* RbLaPt4 (space group P-3m1): r²SCAN+rVV10 volume of the conventional unit cell (12 atoms) 243.4 Å³
* Mg2SiTe4 (space group I-42m): GGA-PBEsol unit cell volume (14 atoms) 470.0 Å³
* HgReF6 (space group R-3): GGA-PBEsol (remark: doubtful) unit-cell volume (hexagonal axes, Z = 3) 453.2 Å³, volume per atom 18.88 Å³
* CuAg3Zn2Si2S8 (space group P1): r²SCAN volume of the unit cell (Z = 1) 320.0 Å³, volume per atom 20.00 Å³